Calculated properties

ZrO2(110) (Pca21) covered by Y2O3(110) (Ia-3)
functional: r²SCAN+rVV10 with HSE06 band edges
band offset VBM(Y2O3) − VBM(ZrO2): -0.29 eV
band offset CBM(Y2O3) − CBM(ZrO2): -0.12 eV

ZrScFe7 in Cm
functional: DFT (PBEsol)
net spin moment: 1.4 μ_B/atom

monoclinic NiAgNa2O4 in P2/m
functional: r²SCAN+U shifted to the HSE06 gap
refractive index at 589 nm for light polarized at 3° to a: 2.26
refractive index n for 589 nm light polarised almost normal to the a–b plane: 3.39
refractive index n_b at 589 nm: 3.52

orthorhombic Ga5Co6Hf in Cmmm
functional: r2SCAN meta-GGA
Hf 5d projected DOS at the Fermi level (states/eV per Hf atom): 0.19
Co 3d projected DOS at the Fermi level (states/eV per Co atom): 0.36
Ga 4s projected DOS at the Fermi level (states/eV per Ga atom): 0.018
Ga 4p projected DOS at the Fermi level (states/eV per Ga atom): 0.12

monoclinic VTiSr2O6 in C2/m
functional: r²SCAN+U
calculated direct band gap: 0.55 eV

K2HfSb2O6 in P-3m1
functional: r²SCAN+rVV10
electron mass m* in the basal (ab) plane: 0.80 m₀
effective mass of electrons along the crystallographic c axis: 0.86 m₀

Y2ScGaN4 in Pmmm
functional: r²SCAN+rVV10
calculated energy gap: 0.9 eV

tetragonal spinel iron chromite, T/K = 300
functional: r²SCAN+U
heat-carrier mean free path (median): 100 nm
median velocity of the phonons responsible for heat conduction: 3.8 km s⁻¹
thermal-conductivity-weighted median phonon lifetime: 20 ps

orthorhombic K2P2S6 in Immm
functional: r²SCAN with spin–orbit coupling
spin splitting of the valence band: 0.00 meV
valence-band spin-splitting coefficient α: 0.00 eV Å
spin-orbit-induced spin splitting in the conduction band: 0.00 meV
conduction-band spin-splitting constant α: 0.00 eV Å

ScInNb2O8 in P2, 1 + 1 superlattice
functional: SevenNet-0 (machine-learned potential)
cell volume per atom: 12 Å³/atom

rhombohedral InSc2N in R-3m
functional: HISS
calculated energy gap: 0.0 eV

cubic PdPtHfMg in F-43m
functional: DFT-LDA
density of states N(E) averaged over approximately E_F ± 0.2 eV: 0.545 states/eV per atom
mean magnitude of the group velocity on the Fermi surface: 6.075 10⁵ m/s

rhombohedral SnY2As in R-3m
functional: r²SCAN+rVV10
centroid of the occupied As 4s PDOS (E_F = 0): -10.84 eV
electron occupation of the 4p subshell per arsenic atom: 3.9
centroid of the occupied As 4p PDOS (E_F = 0): -2.78 eV

tetragonal Sn4Cu2NbHf in P4mm
functional: r2SCAN meta-GGA
compression modulus: 113 GPa

YGe(001) (Cmcm)/Sb2Te2Se(0001) (R-3m) stack
functional: r²SCAN+rVV10
remark: this method failed a lab check: work of separation
ideal work of separation (W_sep): 0.737 J/m²

trigonal Cu2Ni3Pt in P-3m1
functional: DFT (PBEsol)
isotropic aggregate V_S: 2.670 km s⁻¹
elastic Debye temperature θ_D: 394.3 K

Pd6Cu5Al in Cmmm
functional: r2SCAN meta-GGA
⟨V_Bader⟩(Pd): 16.5 Å3
⟨V_Bader⟩(Cu): 11.0 Å3
⟨V_Bader⟩(Al): 5.8 Å3

monoclinic hafnium trisulfide in P21/m, As_S center, atomic position 2e: 0.03, 0.25, 0.83
functional: r²SCAN+rVV10 with HSE06 band edges
PL FWHM (300 K, hole capture, initial charge -1): 0.31 eV

triclinic W2UNa2O10 in P-1, mobile electrons
functional: r²SCAN with spin–orbit coupling
remark: The electrons are so heavy that they may hop rather than move in bands, which the calculation assumes
absolute Seebeck coefficient S(T = 600 K) at doping level N = 1e+18 cm⁻³: -761 uV/K
absolute Seebeck coefficient S(T = 600 K) at doping level N = 1e+19 cm⁻³: -562 uV/K
absolute Seebeck coefficient S(T = 600 K) at doping level N = 1e+20 cm⁻³: -363 uV/K
absolute Seebeck coefficient S(T = 600 K) at doping level N = 1e+21 cm⁻³: -155 uV/K

Ba3CaTe4 in Cmmm
functional: r²SCAN+rVV10
11 component of the elastic stiffness tensor in Voigt notation: 59.7 GPa
12 component of the elastic stiffness tensor in Voigt notation: 10.2 GPa
13 component of the elastic stiffness tensor in Voigt notation: 33.0 GPa
22 component of the elastic stiffness tensor in Voigt notation: 82.0 GPa
23 component of the elastic stiffness tensor in Voigt notation: 10.6 GPa
33 component of the elastic stiffness tensor in Voigt notation: 58.7 GPa

rhombohedral PuK2CsCl6 in R3
functional: r²SCAN+rVV10
hull distance: 65 meV atom⁻¹
atomisation energy per atom: 3.79 eV atom⁻¹
calculated density: 3.13 g/cc
ΔE_f with SOC: -2.359 eV atom⁻¹

orthorhombic CoFeB in Pnma
functional: r²SCAN with spin–orbit coupling
m_orb(Co) for M ∥ b: 0.046 μ_B
orbital contribution to the Co magnetic moment with spins oriented along the c axis: 0.043 μ_B

Ag2SiS3(001) (P21/c) covered by PtO2(110) (Pnnm)
functional: r²SCAN+rVV10 with HSE06 band edges
band offset VBM(PtO2) − VBM(Ag2SiS3): -0.49 eV
band offset CBM(PtO2) − CBM(Ag2SiS3): -0.88 eV

cubic SiAs4Se8 in F-43m, P_Si center, at the allowed chemical potentials that minimize its formation energy
functional: r²SCAN+rVV10 with HSE06 band edges
ΔH_f (E_F = E_VBM + E_g/2): -0.02 eV

K3IrF8 in I4/mmm
functional: r2SCAN meta-GGA
basal-plane hole effective mass: 28 m₀

zinc-blende GeSi in F-43m, electrons
functional: r²SCAN with spin–orbit coupling
remark: The undoped crystal's own electrons and holes change the coefficient by 10 μV/K or more up to 10¹⁹ per cm³ at 900 K, and the second set's often at heavier doping and lower temperature too. Those values hang on the gap, and on giving electrons and holes the same relaxation time. r2SCAN usually makes a gap too narrow. HSE06 gives these bands a gap of 1.04 eV
maximum S²σ/τ at 300 K: 18 ×10¹⁰ W/(m K² s)
maximum S²σ/τ at 600 K: 45 ×10¹⁰ W/(m K² s)
maximum S²σ/τ at 900 K: 100 ×10¹⁰ W/(m K² s)

orthorhombic PdLa3 in Pnma
functional: r2SCAN meta-GGA
cell volume per atom: 32 Å³/atom

orthorhombic SnAuSb2 in Cmmm
functional: r²SCAN+rVV10
electronic density of states N(E_F) with SO coupling: 0.44 per eV per atom

monoclinic yttrium calcium oxyborate in Cm, mobile electrons
functional: HSE06 with spin–orbit coupling
absolute Seebeck coefficient S(T = 300 K) at doping level N = 1e+18 cm⁻³: -430 uV/K
absolute Seebeck coefficient S(T = 300 K) at doping level N = 1e+19 cm⁻³: -238 uV/K
absolute Seebeck coefficient S(T = 300 K) at doping level N = 1e+20 cm⁻³: -84 uV/K
absolute Seebeck coefficient S(T = 300 K) at doping level N = 1e+21 cm⁻³: -29 uV/K

rhombohedral MgBi2S4 in R-3m
functional: HSE06 hybrid DFT
calculated direct band gap: 1.76 eV
calculated fundamental gap including spin–orbit effects: 1.07 eV
calculated direct band gap with SOC: 1.07 eV

tetragonal Sn3Ni12Ta in P4/mmm
functional: r2SCAN meta-GGA
g(E_F): 0.22 per eV per atom

TlSrPuBr6 in P-31c
functional: r²SCAN+U
volume magnetization μ_0M: 0.16 T